Crystal	Symmetry	Method	Calculated energy gap [eV]
Sr2BiGaO5	Cmc21	r2SCAN	2.41